Calculated properties

Calculations on PbMgS2 (space group C2/m, monoclinic) with HSE06 yield a computed band gap of 1.3 eV.

With r2SCAN, we obtain for MgZn2O3 (space group I4/mmm, tetragonal) (+1.6% biaxial strain in the (001) plane) a lattice constant a of 3.057 Å, a lattice constant c of 12.55 Å, a density of 5.750 g/cm³, a mean distance to the nearest neighbour of 2.088 Å, a shortest distance from Zn to its first shell of neighbours of 2.098 Å and a longest distance from Zn to its first shell of neighbours of 2.161 Å.

Calculations on Sr8Bi5Cl (space group I-4, tetragonal) with HSE06 yield a computed band gap of 0.9 eV.

Calculations on La2Rh3AgSn4 (space group P-4m2) with r2SCAN yield an absorption of a small sphere in water (400 to 700 nm) of 24 μm²/μm³ and an absorption of a small sphere in water (700 to 1350 nm) of 7.9 μm²/μm³.